DFT results

ordered SrSn₂Te₂.₅S₀.₅ (space group #12) by GGA-PBEsol → wavenumber of the lowest-lying optical phonon at the Brillouin zone centre (negative if imaginary) -37.83 cm⁻¹
IrCuAl₃ (space group #107) by HSE → wavenumber of the lowest-lying optical phonon at the Brillouin zone centre (negative if imaginary) 88.89 cm⁻¹
In₂Al₂NAs₃ (space group #156) by GFN1-xTB (tight binding) → wavenumber of the lowest-lying optical phonon at the Brillouin zone centre (negative if imaginary) -31.87 cm⁻¹
Ni3In2Se2 (space group R-3m), at 8 GPa by GGA-PBEsol → wavenumber of the lowest-lying optical phonon at the Brillouin zone centre (negative if imaginary) 91.23 cm⁻¹
TaVSn₂ (space group #107), at 1 GPa by r²SCAN → wavenumber of the lowest-lying optical phonon at the Brillouin zone centre (negative if imaginary) 68.23 cm⁻¹
In₂AlAsSb₂ (space group #119) by r²SCAN → wavenumber of the lowest-lying optical phonon at the Brillouin zone centre (negative if imaginary) 49.82 cm⁻¹, average lattice thermal conductivity at 300 K 15.56 W m-1 K-1, κ_lat ⊥ c at 300 K 17.18 W m-1 K-1, mean κ_lat of the monoisotopic crystal at T = 300 K 15.66 W m-1 K-1
CoBr₃ (space group #12) by r2SCAN+rVV10 → wavenumber of the lowest-lying optical phonon at the Brillouin zone centre (negative if imaginary) 83.39 cm⁻¹
BaSrGa2Ge2 (space group P4mm) by GGA-PBEsol → wavenumber of the lowest-lying optical phonon at the Brillouin zone centre (negative if imaginary) 54.80 cm⁻¹, basal-plane ρe-ph at 300 K 23.15 μΩ-cm, phonon-limited resistivity along the c axis at 300 K 320.3 μΩ-cm, electron-phonon interaction constant lambda 0.603, electron mean free path at 300 K 5.294 nm